Computed values

* NiAu$_2$Zn$_2$ (No. 12): r²SCAN colour CIELAB (L*) 82, colour CIELAB (a*) 0.00, colour CIELAB (b*) 2, colour CIELAB (C*) 2
* Mn$_2$Ge$_4$SeTe$_5$ (No. 12): HSE06 (remark: not the ground state) net moment 0.83 μB per atom
* Tl$_2$PmYSe$_4$ (No. 10): HSE06 (remark: 4f levels left out) computed least direct gap 1.78 eV, computed band gap with spin-orbit coupling 1.61 eV, computed least direct gap with spin-orbit coupling 1.74 eV
* In$_6$GaAlN$_8$ (No. 6), neutral nitrogen vacancy (site 6 of 8), 32-atom host supercell: r²SCAN (remark: doubtful) net spin moment of the cell 0.500 μB, largest spin moment on one atom 0.019 μB
* Ni2SeS (I-42d): r²SCAN energy of formation -0.33 eV per atom
* Sc$_3$Cu$_3$Sb$_4$ (No. 220): r²SCAN mean Bader basin volume (Sc) 12.2 Å³, mean Bader basin volume (Cu) 16.1 Å³, mean Bader basin volume (Sb) 28.8 Å³
* V$_2$Pt$_3$S$_4$Se$_6$ (No. 156): r²SCAN+D3(BJ) density of states within about 0.4 eV of the Fermi level 0.432 states/eV per atom, spin polarisation near the Fermi level 68.26 %, largest spin moment on one atom 1.526 μB
* GaAsO$_3$ (No. 160): r²SCAN volume 12.4 Å³ per atom
* C$_{15}$H$_{13}$Cl$_2$NOS (No. 2): r²SCAN+rVV10 shifted to the HSE06 gap computed onset above band gap 0.07 eV, onset of direct absorption at 10 per μm 2.45 eV, direct absorption at 589 nm 0.00 per μm, efficiency of an ideal solar cell 0.5 μm thick by direct absorption 11.8 %
* Sc$_2$Hf$_2$Sn$_2$C (No. 139): r²SCAN electrons per atom (filled shells, Sc 3d) 1.7, band centre from the Fermi level (filled shells, Sc 3d) -2.03 eV, electrons per atom (filled shells, Hf 5d) 3.0, band centre from the Fermi level (filled shells, Hf 5d) -2.96 eV, electrons per atom (filled shells, Sn 5s) 1.4, band centre from the Fermi level (filled shells, Sn 5s) -7.88 eV
* RhPdZnSn (No. 119): r²SCAN reflectance (450 nm) 44 %, reflectance (550 nm) 39 %, reflectance (633 nm) 45 %, reflectance (650 nm) 47 %
* MgIn (P4/mmm), (001) surface, ending in half a plane of In over Mg: r²SCAN outer atoms move out from slab middle (In) 0.03 Å
* ReRh2 (Cmcm), -2% biaxial strain in the (010) plane: r²SCAN+SOC volume 13.5 Å³ per atom
* FrSbF6 (R-3): r²SCAN shifted to the HSE06 gap refractive index at long wavelengths 1.45, electronic permittivity 2.11, refractive index at 589 nm 1.46, birefringence at long wavelengths 0.008, birefringence at 589 nm 0.008, Abbe number 87
* BaCu$_6$Ge$_2$S$_8$ (No. 57), vanadium-on-copper substitution, reduced coordinates (0.05, 0.0, 0.63), position 8e: r²SCAN with HSE06 band edges (remark: further charges may be stable) unpaired electrons (charge +2) 2, unpaired electrons (charge +1) 3, unpaired electrons (charge -1) 3, unpaired electrons (charge -2) 2, unpaired electrons (charge -3) 3
* CH7N7O4 (Pc), +2.4% biaxial strain in the (001) plane: r²SCAN+D3(BJ) (remark: doubtful) mean electron mass 7.94 electron masses